{"compound": "rhombohedral intermetallic ZrNi4Ga2Al", "space_group": "No. 166", "method": "DFT-r2SCAN", "size of the Ga NMR quadrupolar coupling C_Q [MHz]": 26.1, "highest pure quadrupole resonance frequency of gallium [MHz]": 13.0, "EFG V_zz (Al) [×10²¹ V/m²]": -0.48, "asymmetry parameter of the electric field gradient at Al": 0.00, "size of the Al NMR quadrupolar coupling C_Q [MHz]": 1.69, "highest pure quadrupole resonance frequency of aluminum [MHz]": 0.508}
{"compound": "monoclinic Sr2CaMgSe4 (strontium calcium magnesium selenide)", "space_group": "No. 10", "method": "r2SCAN+rVV10", "size of the Mg NMR quadrupolar coupling C_Q [MHz]": 0.713, "highest pure quadrupole resonance frequency of magnesium [MHz]": 0.197}
{"compound": "rhombohedral KLiB2Br8", "space_group": "No. 148", "method": "r2SCAN+rVV10", "size of the Li NMR quadrupolar coupling C_Q [MHz]": 0.0095, "highest pure quadrupole resonance frequency of lithium [MHz]": 0.0047, "EFG V_zz (B) [×10²¹ V/m²]": -0.159, "asymmetry parameter of the electric field gradient at B": 0.00, "size of the B NMR quadrupolar coupling C_Q [MHz]": 0.156, "highest pure quadrupole resonance frequency of boron [MHz]": 0.078}
{"compound": "tetragonal Li2MgHfS4 (lithium magnesium hafnium sulfide)", "space_group": "No. 119", "method": "DFT-r2SCAN", "size of the Hf NMR quadrupolar coupling C_Q [MHz]": 2088, "highest pure quadrupole resonance frequency of hafnium [MHz]": 447}
{"compound": "monoclinic intermetallic Au2GaAl", "space_group": "No. 14", "method": "DFT-r2SCAN", "size of the Al NMR quadrupolar coupling C_Q [MHz]": 6.66, "highest pure quadrupole resonance frequency of aluminum [MHz]": 1.96}
{"compound": "tetragonal La2NiRuB2N2", "space_group": "No. 115", "method": "DFT-r2SCAN", "size of the Ni NMR quadrupolar coupling C_Q [MHz]": 26.7, "highest pure quadrupole resonance frequency of nickel [MHz]": 13.4, "EFG V_zz (Ru) [×10²¹ V/m²]": 14.4, "asymmetry parameter of the electric field gradient at Ru": 0.00, "size of the Ru NMR quadrupolar coupling C_Q [MHz]": 160, "highest pure quadrupole resonance frequency of ruthenium [MHz]": 48.1}
{"compound": "trigonal RbKZn2As2 (rubidium potassium zinc arsenide)", "space_group": "No. 164", "method": "r2SCAN+rVV10", "size of the K NMR quadrupolar coupling C_Q [MHz]": 1.94, "highest pure quadrupole resonance frequency of potassium [MHz]": 0.968, "EFG V_zz (Zn) [×10²¹ V/m²]": 12.7, "asymmetry parameter of the electric field gradient at Zn": 0.00, "size of the Zn NMR quadrupolar coupling C_Q [MHz]": 37.5, "highest pure quadrupole resonance frequency of zinc [MHz]": 11.3}
{"compound": "Cr3Ni", "space_group": "Pm-3n", "method": "DFT-r2SCAN", "size of the Ni NMR quadrupolar coupling C_Q [MHz]": 14.3, "highest pure quadrupole resonance frequency of nickel [MHz]": 7.13}
{"compound": "LaNbSn3", "space_group": "P63/mmc", "method": "DFT-r2SCAN", "size of the Nb NMR quadrupolar coupling C_Q [MHz]": 61.7, "highest pure quadrupole resonance frequency of niobium [MHz]": 10.3, "EFG V_zz (Sn) [×10²¹ V/m²]": 9.45, "asymmetry parameter of the electric field gradient at Sn": 0.20}
{"compound": "trigonal SrTiTeO6", "space_group": "No. 163", "method": "DFT-r2SCAN", "size of the Ti NMR quadrupolar coupling C_Q [MHz]": 9.87, "highest pure quadrupole resonance frequency of titanium [MHz]": 2.12, "EFG V_zz (Te) [×10²¹ V/m²]": 0.70, "asymmetry parameter of the electric field gradient at Te": 0.00, "EFG V_zz (O) [×10²¹ V/m²]": 9.05, "asymmetry parameter of the electric field gradient at O": 0.20}
{"compound": "trigonal LiGeSbSe3", "space_group": "No. 156", "method": "DFT-r2SCAN", "size of the Ge NMR quadrupolar coupling C_Q [MHz]": 4.52, "highest pure quadrupole resonance frequency of germanium [MHz]": 0.754, "EFG V_zz (Sb) [×10²¹ V/m²]": 1.75, "asymmetry parameter of the electric field gradient at Sb": 0.00, "size of the Sb NMR quadrupolar coupling C_Q [MHz]": 22.9, "highest pure quadrupole resonance frequency of antimony [MHz]": 6.87}
{"compound": "rhombohedral Sr3YCrO6 (strontium yttrium chromium oxide)", "space_group": "No. 167", "method": "r2SCAN+U", "size of the O NMR quadrupolar coupling C_Q [MHz]": 2.05, "highest pure quadrupole resonance frequency of oxygen [MHz]": 0.598}
{"compound": "tetragonal LaZnSbO", "space_group": "No. 129", "method": "DFT-r2SCAN", "size of the Zn NMR quadrupolar coupling C_Q [MHz]": 3.51, "highest pure quadrupole resonance frequency of zinc [MHz]": 1.05, "EFG V_zz (Sb) [×10²¹ V/m²]": 2.38, "asymmetry parameter of the electric field gradient at Sb": 0.00, "size of the Sb NMR quadrupolar coupling C_Q [MHz]": 31.2, "highest pure quadrupole resonance frequency of antimony [MHz]": 9.36}
{"compound": "rhombohedral NiMnI4 (nickel manganese iodide)", "space_group": "No. 166", "method": "r2SCAN+U+rVV10", "size of the Mn NMR quadrupolar coupling C_Q [MHz]": 3.96, "highest pure quadrupole resonance frequency of manganese [MHz]": 1.19}
{"compound": "ZrCu2As2", "space_group": "P-3m1", "method": "DFT-r2SCAN", "size of the Cu NMR quadrupolar coupling C_Q [MHz]": 2.68, "highest pure quadrupole resonance frequency of copper [MHz]": 1.34, "EFG V_zz (As) [×10²¹ V/m²]": 1.34, "asymmetry parameter of the electric field gradient at As": 0.00, "size of the As NMR quadrupolar coupling C_Q [MHz]": 10.0, "highest pure quadrupole resonance frequency of arsenic [MHz]": 5.02}
{"compound": "rhombohedral intermetallic BaSrZnAl", "space_group": "No. 160", "method": "r2SCAN+rVV10", "size of the Sr NMR quadrupolar coupling C_Q [MHz]": 11.8, "highest pure quadrupole resonance frequency of strontium [MHz]": 1.97, "EFG V_zz (Zn) [×10²¹ V/m²]": 7.70, "asymmetry parameter of the electric field gradient at Zn": 0.00, "size of the Zn NMR quadrupolar coupling C_Q [MHz]": 22.7, "highest pure quadrupole resonance frequency of zinc [MHz]": 6.81}
{"compound": "trigonal Hf3SnCN", "space_group": "No. 164", "method": "DFT-r2SCAN", "size of the N NMR quadrupolar coupling C_Q [MHz]": 0.305, "highest pure quadrupole resonance frequency of nitrogen [MHz]": 0.229}
{"compound": "CrSi2-type vanadium digermanide", "method": "DFT-r2SCAN", "size of the Ge NMR quadrupolar coupling C_Q [MHz]": 32.8, "highest pure quadrupole resonance frequency of germanium [MHz]": 5.30}
{"compound": "CsCaCdI5", "space_group": "C2/c", "method": "r2SCAN+rVV10", "size of the Ca NMR quadrupolar coupling C_Q [MHz]": 2.16, "highest pure quadrupole resonance frequency of calcium [MHz]": 0.458, "EFG V_zz (Cd) [×10²¹ V/m²]": -3.53, "asymmetry parameter of the electric field gradient at Cd": 0.10}
{"compound": "orthorhombic La2Co2SnC (lanthanum cobalt tin carbide)", "space_group": "No. 71", "method": "DFT-r2SCAN", "size of the Co NMR quadrupolar coupling C_Q [MHz]": 15.8, "highest pure quadrupole resonance frequency of cobalt [MHz]": 3.09, "EFG V_zz (Sn) [×10²¹ V/m²]": -11.5, "asymmetry parameter of the electric field gradient at Sn": 0.08, "EFG V_zz (C) [×10²¹ V/m²]": -3.42, "asymmetry parameter of the electric field gradient at C": 0.11}
{"compound": "tetragonal intermetallic Ta6NbRu", "space_group": "No. 139", "method": "DFT-r2SCAN", "size of the Ru NMR quadrupolar coupling C_Q [MHz]": 29.8, "highest pure quadrupole resonance frequency of ruthenium [MHz]": 8.94}
{"compound": "tetragonal intermetallic Ti2PtCu", "space_group": "No. 123", "method": "DFT-r2SCAN", "size of the Cu NMR quadrupolar coupling C_Q [MHz]": 8.95, "highest pure quadrupole resonance frequency of copper [MHz]": 4.47}
{"compound": "orthorhombic BaCuTiSe3 (barium copper titanium selenide)", "space_group": "No. 63", "method": "DFT-r2SCAN", "size of the Cu NMR quadrupolar coupling C_Q [MHz]": 0.913, "highest pure quadrupole resonance frequency of copper [MHz]": 0.491, "EFG V_zz (Ti) [×10²¹ V/m²]": 5.76, "asymmetry parameter of the electric field gradient at Ti": 0.73, "size of the Ti NMR quadrupolar coupling C_Q [MHz]": 34.4, "highest pure quadrupole resonance frequency of titanium [MHz]": 6.96}
{"compound": "Co3PdSb12", "space_group": "R-3", "method": "DFT-r2SCAN", "size of the Pd NMR quadrupolar coupling C_Q [MHz]": 31.7, "highest pure quadrupole resonance frequency of palladium [MHz]": 9.50}